Calculated properties

crystal & symmetry & case & theory & long-wave refractive index by independent particles & long-wave birefringence by independent particles \\
\hline
GdBiFe2O6 & Pmc21 & gap: HSE06, wavelength: 589, thickness: 500 & r2SCAN with independent particles and HSE06's gap, at long wavelengths & 2.41 & 0.024 \\